Simulation summary

r2SCAN+rVV10 predicts that ThTeCl2 [C2/m] has a volume of the conventional unit cell of 492.3 Å³ and a number of atoms in the cell of 16.
r2SCAN+U predicts that Zn3Ni3Sb4O16 [P21/c] has a volume of the conventional unit cell (Z = 2) of 591.8 Å³.
optB88-vdW predicts that CoIrMnSn [F$\bar{4}$3m] has a volume of the conventional unit cell (16 atoms) of 236.7 Å³ and a volume per atom of 14.79 Å³.
rev-vdW-DF2 gives HfVS3Te [P3m1] a volume of the conventional unit cell (Z = 1) of 131.6 Å³ and a volume per atom of 21.94 Å³.
r²SCAN predicts that SrTiH4 [R-3m] has a volume of the conventional unit cell (hexagonal axes, Z = 3) of 192.5 Å³.
rSCAN gives Mo6SbAs [Pm-3] a volume of the conventional unit cell of 126.2 Å³, a number of formula units Z of 1 and a volume per atom of 15.77 Å³.
SevenNet-l3i5 (machine-learned potential) gives UPTe [P4/nmm] (remark: doubtful: it relaxed to a cell whose proportions differ from the given one's by over 8%) a volume of the conventional unit cell of 141.1 Å³, a number of formula units Z of 2 and a volume per atom of 23.52 Å³.
r²SCAN gives KZr5O2N4 [R-3m] a volume of the conventional unit cell (hexagonal axes) of 459.7 Å³, a number of atoms in the cell of 36 and a volume per atom of 12.77 Å³.
GGA-PBEsol gives CGe$_{2}$Si$_{2}$Sn [Imm2] a volume of the conventional unit cell (Z = 2) of 228.2 Å³.
r2SCAN+rVV10 gives InO$_{8}$Sb$_{2}$Tl [C2] a volume of the conventional unit cell of 300.0 Å³ and a number of atoms in the cell of 24.
GGA-PBEsol predicts that pyrite-type palladium difluoride has a volume of the conventional unit cell (Z = 4) of 146.3 Å³.
r2SCAN+rVV10 gives Cl$_{6}$Cs$_{2}$GePb [Fm$\bar{3}$m] a volume of the conventional unit cell of 1279 Å³ and a number of formula units Z of 4.
r²SCAN predicts that Cu$_{11}$Ga$_{3}$ [Amm2] has a volume of the conventional unit cell (Z = 2) of 336.0 Å³.
r²SCAN predicts that Au6Cu [P4/mmm] has a volume of the conventional unit cell (7 atoms) of 126.5 Å³.
rev-vdW-DF2 predicts that I$_{2}$La$_{2}$Te [R$\bar{3}$m] has a volume of the conventional unit cell (hexagonal axes) of 573.0 Å³, a number of atoms in the cell of 15 and a volume per atom of 38.20 Å³.
PET-OMAD-S (machine-learned potential) gives BIn$_{4}$NP$_{4}$ [Cm] a volume of the conventional unit cell of 398.5 Å³, a number of atoms in the cell of 20 and a volume per atom of 19.92 Å³.
GGA-PBEsol predicts that U2Co2Sn [P4/mbm] has a volume of the conventional unit cell (10 atoms) of 174.5 Å³.
GGA-PBEsol gives lanthanum fluoride sulfide [Pnma] a volume of the conventional unit cell (Z = 4) of 263.1 Å³ and a volume per atom of 21.92 Å³.
LDA gives CdO [Fm-3m] a volume of the conventional unit cell of 101.7 Å³, a number of atoms in the cell of 8 and a volume per atom of 12.72 Å³.
GGA-PBEsol gives Cd$_{2}$Hf [P6$_{3}$/mmc] a volume of the conventional unit cell of 241.7 Å³ and a number of atoms in the cell of 12.
r²SCAN predicts that Cu$_{2}$SnZr [Fm$\bar{3}$m] has a volume of the conventional unit cell of 262.9 Å³, a number of formula units Z of 4 and a volume per atom of 16.43 Å³.
r²SCAN predicts that Cu$_{3}$InLa$_{3}$ [Cmcm] has a volume of the conventional unit cell (Z = 4) of 676.2 Å³ and a volume per atom of 24.15 Å³.
PET-OMAD-S (machine-learned potential) gives CaInSb [R3m] a volume of the conventional unit cell (hexagonal axes, 9 atoms) of 274.1 Å³.
SevenNet-0+D3(BJ) (machine-learned potential) gives ferroelectric lithium metatantalate [R3c] a volume of the conventional unit cell (hexagonal axes) of 317.6 Å³ and a number of atoms in the cell of 30.
PET-OMAD-S (machine-learned potential) gives In$_{3}$Lu$_{3}$S$_{4}$Se$_{2}$ [P1] a volume of the conventional unit cell of 292.0 Å³ and a number of formula units Z of 1.
optB86b-vdW gives Ge$_{3}$Sn [R3m] a volume of the conventional unit cell (hexagonal axes) of 643.4 Å³ and a number of formula units Z of 6.
GGA-PBEsol gives PtS [P42/mmc] a volume of the conventional unit cell (4 atoms) of 73.39 Å³ and a volume per atom of 18.35 Å³.
PET-OMAD-S+D3(BJ) (machine-learned potential) gives wurtzite cadmium(II) selenide a volume of the conventional unit cell (Z = 2) of 109.0 Å³.
r2SCAN+rVV10 gives layered caesium antimony iodide a volume of the conventional unit cell of 632.0 Å³ and a number of atoms in the cell of 14.
LDA gives AsF$_{5}$ORb$_{2}$ [I4mm] a volume of the conventional unit cell of 287.8 Å³ and a number of atoms in the cell of 18.
MACE-MPA-0 (machine-learned potential) predicts that AgF$_{6}$Pb [P$\bar{1}$] has a volume of the conventional unit cell (8 atoms) of 136.3 Å³ and a volume per atom of 17.03 Å³.
PET-MAD-S 1.6+D3(BJ) (machine-learned potential) predicts that strontium zincate [Pnma] has a volume of the conventional unit cell of 216.5 Å³ and a number of atoms in the cell of 16.